First-principles data

DyBi$_2$O$_4$Cl (P4/mmm), holes by r²SCAN with spin–orbit coupling => maximum PF/τ at 300 K with a Seebeck coefficient of at least 100 μV/K in magnitude 11 ×10¹⁰ W/(m K² s)